First-principles data

At the rev-vdW-DF2 level, orthorhombic Cd3SnS2Se2 (space group Cmmm) shows a volume of the unit cell of 373.6 Å³, a number of atoms in the cell of 16 and a volume per atom of 23.35 Å³.

According to DFT-r2SCAN, Eu3GaO (space group Cmcm) has a unit cell volume (Z = 4) of 486.6 Å³.

At the DFT-r2SCAN level, orthorhombic HfZr5Zn6 (space group Cmmm) shows a unit cell volume (24 atoms) of 437.5 Å³ and a volume per atom of 18.23 Å³.

At the DFT-r2SCAN level, tetragonal Mg16Co15Ge16As (space group I-42m) shows a cell volume (Z = 2) of 1491 Å³.

At the DFT-r2SCAN level, CdTlPSe (space group R3m) shows a conventional cell volume (hexagonal axes) of 339.7 Å³, a number of formula units Z of 3 and a volume per atom of 28.31 Å³.

At the PET-OMat-S (machine-learned potential) level, rhombohedral InB4AsSb4 (space group R3m) shows a unit cell volume (hexagonal axes) of 619.8 Å³, a number of atoms in the cell of 30 and a volume per atom of 20.66 Å³.

At the DFT-PBEsol level, trigonal Pd2Zn3 (space group P-3m1) shows a unit-cell volume (Z = 1) of 78.22 Å³ and a volume per atom of 15.64 Å³.

According to DFT-r2SCAN, hexagonal ErNiP (space group P6_3/mmc) has a cell volume (Z = 4) of 195.7 Å³ and a volume per atom of 16.31 Å³.

According to DFT-HSE06, orthorhombic K4SiGeAs4 (space group I222) has a cell volume of 611.0 Å³ and a number of formula units Z of 2.

According to SevenNet-l3i5 (machine-learned potential), rhombohedral Ba3MgZn2B3O9F3 (space group R3) has a unit cell volume (hexagonal axes) of 892.6 Å³ and a number of formula units Z of 3.

At the DFT-r2SCAN level, tetragonal Cs2CuO2 (space group I4/mmm) shows a unit-cell volume (Z = 2) of 262.4 Å³.

At the DFT-r2SCAN level, TaVW2B6 (space group Amm2) shows a cell volume (20 atoms) of 184.8 Å³.

At the DFT-PBEsol level, orthorhombic Ba2CdPBi (space group Cmc2_1) shows a cell volume of 665.2 Å³ and a number of formula units Z of 4.

At the r2SCAN+D3(BJ) level, monoclinic Bi7SbSe12 (space group Pm) shows a unit cell volume (Z = 1) of 565.8 Å³.

According to r2SCAN+rVV10, orthorhombic bismuth fluoride (space group Cmcm) has a unit-cell volume (16 atoms) of 210.3 Å³ and a volume per atom of 13.14 Å³.

At the DFT-r2SCAN level, monoclinic Y2ScIn3Se6 (space group C2/m) shows a volume of the unit cell (24 atoms) of 661.3 Å³ and a volume per atom of 27.56 Å³.

At the r2SCAN+rVV10 level, Rb3Dy2TmTe6 (space group C2/m) shows a unit cell volume of 871.4 Å³ and a number of atoms in the cell of 24.

According to HSE06+D3, triclinic GeTe2Se2S6O18F6 (space group P-1) has a cell volume of 576.4 Å³, a number of atoms in the cell of 35 and a volume per atom of 16.47 Å³.

According to PET-OMAD-S+D3(BJ) (machine-learned potential), monoclinic Sr4P2ClBr (space group P2/m) has a volume of the unit cell of 226.8 Å³, a number of atoms in the cell of 8 and a volume per atom of 28.35 Å³.

At the DFT-PBEsol level, monoclinic Zn6S5Te (space group C2) shows a unit cell volume (Z = 2) of 491.8 Å³ and a volume per atom of 20.49 Å³.

At the DFT-r2SCAN level, orthorhombic Ca2RhP (space group Amm2) shows a conventional cell volume (8 atoms) of 182.6 Å³ and a volume per atom of 22.82 Å³.

According to r2SCAN+rVV10, Hg3Te2IBr (space group C2/m) has a volume of the conventional unit cell (Z = 8) of 1856 Å³ and a volume per atom of 33.15 Å³.

At the DFT-r2SCAN level, trigonal In4YSc3N8 (space group P3m1) shows a volume of the conventional unit cell (16 atoms) of 246.5 Å³.

According to r2SCANh, HfPtGe (space group P63mc) has a unit cell volume of 452.9 Å³, a number of atoms in the cell of 24 and a volume per atom of 18.87 Å³.